{"compound": "Fd-3m Ge(111) on R-3m GaGeTe(0001)", "method": "r2SCAN+rVV10", "interfacial work of separation [J m⁻²]": 0.683, "shortest distance across the interface [Å]": 3.45, "potential step due to the interface dipole [eV]": 0.342}
{"compound": "Cm ScAl3N4(010) [wurtzite (11-20)] on I4/mmm BaO2(110)", "method": "r2SCAN+rVV10", "interfacial work of separation [J m⁻²]": 1.19, "shortest distance across the interface [Å]": 1.85, "potential step due to the interface dipole [eV]": 2.60}
{"compound": "cubic praseodymium nitride (100) on top of tetragonal copper gallium sulfide (101)", "method": "r2SCAN+rVV10", "interfacial work of separation [J m⁻²]": 0.827, "shortest distance across the interface [Å]": 1.87, "potential step due to the interface dipole [eV]": -1.16}
{"compound": "hexagonal chromium aluminum carbide (0001) on top of cubic Ca3SnO (110)", "method": "r2SCAN+rVV10", "remark": "this method failed a lab check: work of separation", "interfacial work of separation [J m⁻²]": 1.49}
{"compound": "cubic actinium dihydride (110) on top of cubic gallium antimonide (110)", "method": "r2SCAN+rVV10", "remark": "this method failed a lab check: work of separation", "interfacial work of separation [J m⁻²]": 1.76}
{"compound": "β-YF3-structured yttrium fluoride (111) covered by lanthanum (001)", "method": "r2SCAN+rVV10", "remark": "this method failed a lab check: a work of adhesion's change between two substrates", "interfacial work of separation [J m⁻²]": 0.940, "adhesion energy Wad (capped at twice the metal's surface energy) [J m⁻²]": 0.940, "contact angle θ [degrees]": 83.2}
{"compound": "monoclinic lanthanum niobate (22-1) on top of hexagonal cadmium sulfide (10-10), lattice match 2", "method": "r2SCAN+rVV10", "interfacial work of separation [J m⁻²]": 0.828, "shortest distance across the interface [Å]": 2.13, "potential step due to the interface dipole [eV]": -0.728}
{"compound": "tetragonal lanthanum oxychloride (001) on top of cubic potassium zinc fluoride (100)", "method": "r2SCAN+rVV10", "interfacial work of separation [J m⁻²]": 0.548, "shortest distance across the interface [Å]": 2.52, "potential step due to the interface dipole [eV]": -0.987}
{"compound": "Pmn21 Ag3PSe4(010) on P63mc CdS(10-10)", "method": "r2SCAN+rVV10", "interfacial work of separation [J m⁻²]": 0.69, "shortest distance across the interface [Å]": 2.49, "potential step due to the interface dipole [eV]": -0.44}
{"compound": "rock-salt nickel oxide (100) on top of rhombohedral cesium oxide (10-14)", "method": "r2SCAN+rVV10", "interfacial work of separation [J m⁻²]": 0.841, "shortest distance across the interface [Å]": 2.02, "potential step due to the interface dipole [eV]": 3.02}
{"compound": "B1 lithium fluoride (100) on top of tetragonal strontium hydride chloride (001), lattice match 2", "method": "r2SCAN+rVV10", "interfacial work of separation [J m⁻²]": 0.196, "shortest distance across the interface [Å]": 2.66, "potential step due to the interface dipole [eV]": -0.232}
{"compound": "tetragonal tin (100) on top of hexagonal LaGa2 (10-12), lattice match 4", "method": "r2SCAN+rVV10", "interfacial work of separation [J m⁻²]": 1.74, "shortest distance across the interface [Å]": 2.76, "work function of Sn minus that of LaGa2 [eV]": 1.58}